TlEuI3 in No. 63
functional: PBE
largest atomic moment: 6.91 μB
magnetisation: 0.37 T
lead of parallel spins over the best other order: 0.0 meV per magnetic atom

NbB12 in No. 225
functional: r2SCAN, from the Fermi surface
mean plasma frequency: 6.22 eV